formula, symmetry, method, remark, result
Ca4AsNTe, Cmcm, r2SCAN+rVV10, -, calculated lowest direct bandgap 1.33 eV; calculated fundamental gap including spin–orbit effects 0.96 eV
Na2ZnOF2, Cmc21, HSE06, -, calculated lowest direct bandgap 4.26 eV
Sr3PoO6, P21/c, HSE06, -, "calculated lowest direct bandgap 3.75 eV; calculated fundamental gap including spin–orbit effects 3.53 eV; calculated direct gap Eg,dir with spin-orbit coupling included 3.79 eV"
YInS3, Pnma, HSE06, -, calculated lowest direct bandgap 2.01 eV
KNiAsCl6, P312, HSE06, -, calculated lowest direct bandgap 3.81 eV
Cs2PuCl4F2, C2/m, HSE06, -, calculated lowest direct bandgap 3.24 eV
ZnSO4·7H2O, P212121, r2SCAN0, -, calculated lowest direct bandgap 7.97 eV
YCuSe2, Pnma, HSE06, -, calculated lowest direct bandgap 2.26 eV; calculated fundamental gap including spin–orbit effects 2.15 eV
ZrNbWN5, Cmc21, r²SCAN, -, calculated lowest direct bandgap 1.81 eV
C12H10N4O6, C2/c, HSE06, -, calculated lowest direct bandgap 2.87 eV; calculated fundamental gap including spin–orbit effects 2.87 eV
Cs3NiO3, P-1, r2SCAN+U, -, calculated lowest direct bandgap 1.60 eV; calculated fundamental gap including spin–orbit effects 1.58 eV
CaY2SnO6, R-3, r²SCAN, -, calculated lowest direct bandgap 5.02 eV; calculated fundamental gap including spin–orbit effects 4.70 eV
Cs2PdF5, P4/mmm, HSE06, -, calculated lowest direct bandgap 3.01 eV
C18H13BF2N2O3, P-1, HSE06, -, calculated lowest direct bandgap 2.11 eV; calculated fundamental gap including spin–orbit effects 2.10 eV
BaZn2P2, P-3m1, r²SCAN, -, calculated lowest direct bandgap 1.11 eV
Ca4SmO(BO3)3, Cm, HSE06, 4f levels left out, calculated lowest direct bandgap 6.16 eV